Computed values

Task: estimate the PBE result for Heusler TiRu2Al (space group Fm-3m).
Answer: density of states within about 0.2 eV of the Fermi level 0.911 states/eV per atom and mean Fermi velocity 3.287 10⁵ m/s

Q: What does LDA (VWN) give for B2 TiRu (P = 3 GPa)?
A: The density of states within about 0.2 eV of the Fermi level is 0.275 states/eV per atom and the mean Fermi velocity is 6.779 10⁵ m/s.

Q: What does LDA (VWN) give for Li1 Mg1 Pt1 Sn1 (space group #216)?
A: The density of states within about 0.2 eV of the Fermi level is 0.272 states/eV per atom and the mean Fermi velocity is 9.675 10⁵ m/s.

Q: What does LDA give for rutile iridium oxide (P = 12 GPa)?
A: The density of states within about 0.2 eV of the Fermi level is 0.429 states/eV per atom.

Task: estimate the PBE result for ThCr2Si2-type LaPd2As2.
Answer: density of states within about 0.2 eV of the Fermi level 0.317 states/eV per atom

Task: estimate the r2SCAN result for Ge1 Ta1 (space group #194).
Answer: density of states within about 0.2 eV of the Fermi level 0.839 states/eV per atom, mean Fermi velocity 4.052 10⁵ m/s, Drude plasma energy (mean over directions) 4.740 eV, Drude plasma energy (in the basal plane) 4.135 eV, Drude plasma energy (along c) 5.762 eV and resistivity times mean free path, ρλ (mean over directions) 11.46 10⁻¹⁶ Ω m²

Task: estimate the SCAN result for L12 AuCu3 (space group Pm-3m) (at 4 GPa).
Answer: density of states within about 0.2 eV of the Fermi level 0.259 states/eV per atom

Task: estimate the r2SCAN result for Al1 Mo1 Ni1 W1 (space group #216).
Answer: density of states within about 0.2 eV of the Fermi level 0.776 states/eV per atom, mean Fermi velocity 3.253 10⁵ m/s, shear modulus (Hill average) 75.51 GPa, Young's modulus (Hill average) 203.6 GPa, elastic constant C11 282.7 GPa and elastic constant C12 194.1 GPa